Computed values

Crystal & Symmetry & Case & Method & Remark & Result \\
\hline
BiBaSbO₆ & P-31c & self-localized hole & DFT-r2SCAN & - & energy gain of the trapped state over the delocalized state 0.76 eV; energy level above the valence band maximum 2.16 eV; lattice deformation energy 1.40 eV \\
Sn₂CdBeAs₄ & I-4 & self-localized hole & r2SCAN+rVV10 & no self-trapped carrier was found & energy gain of the trapped state over the delocalized state 0.00 eV \\
AuYS₂ & R-3m & electron self-trapping & r2SCAN+rVV10 & no self-trapped carrier was found & energy gain of the trapped state over the delocalized state 0.00 eV \\
BiLuO₃ & Pnma & electron self-trapping & DFT-r2SCAN & - & energy gain of the trapped state over the delocalized state 0.79 eV; energy level below the conduction band minimum 2.40 eV; lattice deformation energy 1.61 eV; hopping energy barrier E_hop 0.57 eV \\
PbNaB₅O₉ & P2₁/c & self-localized hole & DFT-r2SCAN & - & energy gain of the trapped state over the delocalized state 1.08 eV; energy level above the valence band maximum 2.65 eV; lattice deformation energy 1.57 eV \\
CuBO₂ & I-42d & electron self-trapping & DFT-r2SCAN & no self-trapped carrier was found & energy gain of the trapped state over the delocalized state 0.00 eV \\
tetragonal MoMgSr₂O₆ & - & self-localized hole & DFT-r2SCAN & - & energy gain of the trapped state over the delocalized state 0.55 eV; energy level above the valence band maximum 1.76 eV; lattice deformation energy 1.21 eV; hopping energy barrier E_hop 0.28 eV \\
AlScO₃ perovskite & Pnma & electron self-trapping & DFT-r2SCAN & - & energy gain of the trapped state over the delocalized state 0.58 eV; energy level below the conduction band minimum 1.47 eV; lattice deformation energy 0.89 eV; hopping energy barrier E_hop 0.12 eV \\
CaSrSi & Pnma & electron self-trapping & DFT-r2SCAN & no self-trapped carrier was found & energy gain of the trapped state over the delocalized state 0.00 eV \\
Ca₃SeS₂ & P-3m1 & self-localized hole & DFT-r2SCAN & no self-trapped carrier was found & energy gain of the trapped state over the delocalized state 0.00 eV \\
In₃AsSe₆ & P-1 & self-localized hole & r2SCAN+rVV10 & no self-trapped carrier was found & energy gain of the trapped state over the delocalized state 0.00 eV \\
TiSrO₃ & Imma & self-localized hole & DFT-r2SCAN & By its imaginary polar vibration the perfect crystal would distort at 0 K, and these numbers are for the undistorted form & energy gain of the trapped state over the delocalized state 0.17 eV; energy level above the valence band maximum 0.90 eV; lattice deformation energy 0.73 eV \\
AlPd₂Ti₂Sb & I-42d & electron self-trapping & DFT-r2SCAN & no self-trapped carrier was found & energy gain of the trapped state over the delocalized state 0.00 eV \\
Ag₃AsSe₄ & Pmn2₁ & self-localized hole & r2SCAN+rVV10 & no self-trapped carrier was found & energy gain of the trapped state over the delocalized state 0.00 eV \\
MgSrSi & Pnma & electron self-trapping & DFT-r2SCAN & no self-trapped carrier was found & energy gain of the trapped state over the delocalized state 0.00 eV \\
RbGaCr2O8 & C2/m & self-trapped hole & DFT-r2SCAN & - & energy gain of the trapped state over the delocalized state 0.38 eV; energy level above the valence band maximum 1.05 eV; lattice deformation energy 0.67 eV \\
Ge₂P₂S₆ & Pc & electron self-trapping & r2SCAN+rVV10 & - & energy gain of the trapped state over the delocalized state 0.19 eV; energy level below the conduction band minimum 1.22 eV; lattice deformation energy 1.03 eV \\
ZrOTe & P4/nmm & self-trapped hole & r2SCAN+rVV10 & no self-trapped carrier was found & energy gain of the trapped state over the delocalized state 0.00 eV \\
In4As3P & P-43m & self-trapped electron & r2SCAN+rVV10 & no self-trapped carrier was found & energy gain of the trapped state over the delocalized state 0.00 eV \\
GaBi₂₅O₃₉ & P1 & self-localized hole & DFT-r2SCAN & - & energy gain of the trapped state over the delocalized state 0.43 eV; energy level above the valence band maximum 1.18 eV; lattice deformation energy 0.75 eV \\
Sc₂S₃ & P-1 & self-localized hole & DFT-r2SCAN & no self-trapped carrier was found & energy gain of the trapped state over the delocalized state 0.00 eV \\
Ba₂OSe & Pmn2₁ & self-localized hole & r2SCAN+rVV10 & - & energy gain of the trapped state over the delocalized state 0.17 eV; energy level above the valence band maximum 0.88 eV; lattice deformation energy 0.71 eV; hopping energy barrier E_hop 0.05 eV \\
LaRhO3 & Pnma & self-trapped hole & DFT-r2SCAN & no self-trapped carrier was found & energy gain of the trapped state over the delocalized state 0.00 eV \\
Sr2Bi2O2Se3 & C2/m & self-trapped electron & DFT-r2SCAN & no self-trapped carrier was found & energy gain of the trapped state over the delocalized state 0.00 eV \\
rhombohedral DyOF & - & self-localized hole & DFT-r2SCAN & - & energy gain of the trapped state over the delocalized state 0.93 eV; energy level above the valence band maximum 2.67 eV; lattice deformation energy 1.74 eV; hopping energy barrier E_hop 0.15 eV \\